Simulation summary

| compound | symmetry | method | result |
|---|---|---|---|
| Mn2Pd3Ni3 | Pmmm | GAM | volume of the unit cell 112.4 Å³; number of formula units Z 1 |
| monoclinic Cu₄VO₄ | P2₁/m | HSE06 hybrid DFT | volume of the unit cell 201.4 Å³; number of atoms in the cell 18 |
| orthorhombic NH₄CH₂O₂N | Ibam | r2SCAN+rVV10 | volume of the unit cell (88 atoms) 671.4 Å³; volume per atom 7.630 Å³ |
| cubic MgCu₂Sn | Fm-3m | DFT (PBE) | volume of the unit cell 264.6 Å³; number of atoms in the cell 16; volume per atom 16.54 Å³ |
| tetragonal ordered In₀.₆Ga₀.₄P | P4/mmm | DFT (PBEsol) | volume of the unit cell 203.3 Å³; number of atoms in the cell 10 |
| trigonal Sc₂AlSiB₂C₂ | P3m1 | r2SCAN meta-GGA | volume of the unit cell 86.32 Å³; number of atoms in the cell 8 |
| orthorhombic ordered Pt₅Zn₀.₅Hg₀.₅Al₂ | Immm | PET-OMAD-S (machine-learned potential) | volume of the unit cell (32 atoms) 471.2 Å³; volume per atom 14.73 Å³ |
| hexagonal PbBr₂ | P-62m | HSEsol | volume of the unit cell (9 atoms) 255.5 Å³ |
| orthorhombic Sr₂NiPd₂ | Immm | r2SCAN meta-GGA | volume of the unit cell 225.0 Å³; number of atoms in the cell 10 |
| triclinic C₁₂H₉ClMnN₈ | P-1 | r2SCAN+rVV10 | volume of the unit cell (Z = 2) 676.4 Å³ |
| orthorhombic TaRuRh₂ | Cmcm | rVV10 | volume of the unit cell (Z = 4) 241.7 Å³ |
| hexagonal NbSnS₄ | P-6m2 | DFT-LDA | volume of the unit cell 115.1 Å³; number of atoms in the cell 6; volume per atom 19.18 Å³ |
| hexagonal Ta₄Ti₃ | P6/mmm | r2SCAN meta-GGA | volume of the unit cell 123.8 Å³; number of formula units Z 1 |
| orthorhombic Cs₂MgPt₂Se₄ | Fmmm | HSEsol | volume of the unit cell (Z = 4) 1077 Å³; volume per atom 29.93 Å³ |
| orthorhombic Cs₂LiNbSe₄ | Fddd | r2SCAN+rVV10 | volume of the unit cell 2210 Å³; number of atoms in the cell 64 |
| trigonal Sc₃Pt₂ | P-3m1 | SevenNet-l3i5 (machine-learned potential) | volume of the unit cell 105.3 Å³; number of formula units Z 1 |